DFT results

crystal	space group	system	theory	hole mobility from full matrix elements [cm²/(V s)]
beta-GaSe	P63/mmc	carriers: holes	full matrix elements in PBEsol, on HSE06's bands	100